DFT results

LiCu₂P₂ (I4/mmm) was studied in r²SCAN+rVV10, where its unit-cell volume equals 139.8 Å³ and its number of atoms in the cell equals 10.
Within r2SCAN meta-GGA, ZrMn4P2 (Cmmm) is found to have a cell volume V (Z = 2) of 185.4 Å³ and a volume per atom of 13.24 Å³.
CaMg₂Cu₃ (P4/mmm) was studied in rMS-RPBEl, where its volume of the unit cell equals 109.1 Å³ and its number of atoms in the cell equals 6.
V₂PSe₂ (R-3m) was studied in rev-vdW-DF2, where its unit cell volume (hexagonal axes) equals 262.4 Å³, its number of atoms in the cell equals 15 and its volume per atom equals 17.49 Å³.
Cs6PbF8 (R-3) was studied in r2SCAN meta-GGA, where its cell volume V (hexagonal axes, Z = 3) equals 1132 Å³.
Within HSE06+D3, TaCl5 (C2/m) is found to have a cell volume (72 atoms) of 1879 Å³.
Within PET-OMat-S (machine-learned potential), SrZn₂PtGe (I4mm) is found to have a unit cell volume of 205.8 Å³ and a number of atoms in the cell of 10.
AlGaAs₂ (P4/mmm) was studied in PET-MAD-S 1.6 (machine-learned potential), where its volume of the conventional unit cell equals 74.37 Å³, its number of formula units Z equals 1 and its volume per atom equals 18.59 Å³.
Au (Fm-3m) was studied in DFT-LDA, where its volume of the unit cell equals 67.31 Å³ and its number of atoms in the cell equals 4.
Within r²SCAN+D4, LaAsTe (Pnma) is found to have a cell volume of 342.8 Å³ and a number of formula units Z of 4.
Within HISS, YNi₂Cu₄ (I4/mmm) is found to have a unit cell volume of 190.4 Å³, a number of formula units Z of 2 and a volume per atom of 13.60 Å³.
SrCoO₂ (P3₁21) was studied in r2SCAN meta-GGA, where its cell volume (12 atoms) equals 181.3 Å³ and its volume per atom equals 15.11 Å³.
Within r2SCAN meta-GGA, TlWF6 (R-3m) is found to have a unit-cell volume (hexagonal axes) of 401.5 Å³ and a number of formula units Z of 3.
Within r2SCAN meta-GGA, WNiPt (Pmmn) is found to have a unit cell volume of 82.68 Å³ and a number of atoms in the cell of 6.
CdY₂Ag (P4/mmm) was studied in HISS, where its unit cell volume equals 101.5 Å³ and its number of formula units Z equals 1.
Within r²SCAN+rVV10, RbPbAlTe3 (Cmcm) is found to have a volume of the unit cell of 874.8 Å³ and a number of formula units Z of 4.
Nb₂Mn₃Al (P6₃/mmc) was studied in PET-OMat-S (machine-learned potential), where its volume of the unit cell (12 atoms) equals 165.4 Å³ and its volume per atom equals 13.78 Å³.
In₃Al₂P₂Sb₃ (R3m) was studied in rMS-RPBEl, where its unit cell volume (hexagonal axes) equals 886.8 Å³ and its number of formula units Z equals 3.
Within r2SCAN meta-GGA, RhCu (P4/nmm) is found to have a unit-cell volume (4 atoms) of 50.84 Å³.
Au₂AgNiIn₂ (P-4m2) was studied in HSE06 hybrid DFT, where its volume of the unit cell equals 123.9 Å³, its number of formula units Z equals 1 and its volume per atom equals 20.64 Å³.
Cu₂Pd₈Pt (C2/m) was studied in MACE-MPA-0 (machine-learned potential), where its volume of the conventional unit cell (22 atoms) equals 327.7 Å³.
Within r2SCAN meta-GGA, CaTi2VN4 (P2/c) is found to have a unit cell volume of 165.3 Å³ and a number of atoms in the cell of 16.
Fe₄Ni₅ (Immm) was studied in r2SCAN meta-GGA, where its volume of the unit cell (Z = 2) equals 202.1 Å³.
TaNb₃N₄ (Pmm2) was studied in PET-OMat-S (machine-learned potential), where its unit cell volume equals 87.07 Å³, its number of formula units Z equals 1 and its volume per atom equals 10.88 Å³.